Calculations on vacancy-ordered double perovskite Rb2SnBr6 [Fm-3m] with r2SCAN meta-GGA yield a cell volume V (Z = 4) of 1243 Å³. With r2SCAN meta-GGA, we obtain for B1 Li3 O7 Si1 Sn1 [#11] a unit-cell volume (26 atoms) of 277.4 Å³. With rev-vdW-DF2, we obtain for Ag2 Cd1 S2 Te2 Ti1 [#42] a unit cell volume of 895.0 Å³ and a number of atoms in the cell of 32. Calculations on Ge3 Ni2 Ta5 [#1] with r2SCAN meta-GGA yield a unit cell volume (Z = 2) of 309.0 Å³ and a volume per atom of 15.45 Å³.